[HSE06+D3] monoclinic TiGeBr6 (C2): unit cell volume (16 atoms) = 456.5 Å³, volume per atom = 28.53 Å³
[MACE-MPA-0 (machine-learned potential)] cubic CuSi2 (Fm-3m): volume of the conventional unit cell = 177.3 Å³, number of atoms in the cell = 12, volume per atom = 14.77 Å³
[vdW-DF-cx] monoclinic sodium disulfide (NaS) (C2/m): cell volume = 171.7 Å³, number of atoms in the cell = 8
[PET-OMat-S+D3(BJ) (machine-learned potential)] hexagonal krypton (Kr) (P63/mmc): cell volume = 103.7 Å³, number of atoms in the cell = 2
[r2SCAN] BaFe2B2 (I4/mmm): volume of the unit cell = 156.1 Å³, number of atoms in the cell = 10, volume per atom = 15.61 Å³
[r2SCAN] tetragonal MnNi2Al3 (P4/mmm): conventional cell volume = 74.54 Å³, number of formula units Z = 1
[HSE06+D3] (S12)(CO2) (P-1): conventional cell volume = 351.4 Å³, number of atoms in the cell = 15
[MACE-MPA-0 (machine-learned potential)] monoclinic Ba2CaO3 (C2/c): volume of the unit cell = 1022 Å³, number of formula units Z = 8
[r2SCAN+rVV10] LaCrSb3 (Pbcm): volume of the unit cell = 517.8 Å³, number of atoms in the cell = 20
[PBE] AlB2-type manganese diboride: cell volume (Z = 1) = 22.95 Å³
[r2SCAN] C54 titanium disilicide: unit cell volume = 336.0 Å³, number of formula units Z = 8
[PBE+D3(BJ)] hexagonal AsNbSe2Te2 (P-6m2): volume of the conventional unit cell = 141.6 Å³, number of atoms in the cell = 6, volume per atom = 23.61 Å³
[r2SCAN] hexagonal BaPb2 (P63/mmc): unit cell volume = 233.4 Å³, number of formula units Z = 2
[HISS+SOC] orthorhombic LiGe2As3 (Imm2): unit cell volume (12 atoms) = 270.5 Å³, volume per atom = 22.54 Å³
[r2SCAN] monoclinic MgAg4Ga3 (C2/m): cell volume = 275.2 Å³, number of atoms in the cell = 16
[MACE-MPA-0 (machine-learned potential)] tetragonal CuInSb (I4mm): conventional cell volume (6 atoms) = 132.5 Å³
[r2SCAN] hexagonal Ca2Zn3Al (P63/mmc): unit-cell volume = 238.4 Å³, number of formula units Z = 2
[r2SCAN+rVV10] hexagonal cesium chloride (CsCl) (P-6m2): unit cell volume = 413.5 Å³, number of atoms in the cell = 10
[PBEsol] tetragonal IrCo8 (I4/mmm): unit cell volume (18 atoms) = 196.2 Å³
[r2SCAN] tetragonal Ti2GeSiO8 (I-4): unit cell volume = 220.5 Å³, number of formula units Z = 2, volume per atom = 9.186 Å³
[PBEsol] rhombohedral Sb4Te3 (R-3m): volume of the unit cell (hexagonal axes, 21 atoms) = 650.0 Å³
[PBEsol] K5NaP2 (P3m1): cell volume V = 262.0 Å³, number of formula units Z = 1
[HSE06] tetragonal Sc2SiO2 (I4/mmm): conventional cell volume = 156.5 Å³, number of atoms in the cell = 10
[PBE] wurtzite mercury telluride (remark: doubtful): cell volume V = 147.7 Å³, number of formula units Z = 2